Within DFT-PBEsol, ZnCs₄P₂ (space group No. 166) (biaxial ε∥ = +0.8%, (0001) plane) is found to have a lowest Γ-point phonon frequency excluding acoustic modes (imaginary reported as negative) of 31.54 cm-1.
Within DFT-r2SCAN, the V₅Ba₅O₁₄ (011̄1) surface (space group No. 164) (outermost layer Ba, subsurface O, from the bulk band edges) is found to have an E_vac − E_CBM of 1.79 eV.
Within DFT-r2SCAN, Nb₃TaN (space group No. 10) is found to have a free-carrier plasma frequency of 3.94 eV, a root-mean-square Fermi velocity of 4.21 ×10⁵ m/s, a ρλ of 14.4 ×10⁻¹⁶ Ω m², a smallest intraband plasma frequency of 3.76 eV, an ωp,max of 4.10 eV and a ρλ along the most favorable axis of 13.2 ×10⁻¹⁶ Ω m².
ordered Mg₀.₂Hg₀.₈Se (space group No. 119) was studied in r2SCAN + SOC (remark: The undoped crystal's own electrons and holes change the coefficient by 10 μV/K or more up to 10¹⁹ per cm³ at 300 K, up to 10²⁰ at 600 K and up to 10²⁰ at 900 K, and the second set's often at heavier doping and lower temperature too. Those values, of which some even have their sign reversed, hang on the gap, and on giving electrons and holes the same relaxation time. r2SCAN can close a real gap. HSE06 gives these bands a gap of 0.32 eV), where its Seebeck coefficient S of the undoped material at 300 K equals -75 μV/K, its Seebeck coefficient S of the undoped material at 600 K equals -75 μV/K and its Seebeck coefficient S of the undoped material at 900 K equals -73 μV/K.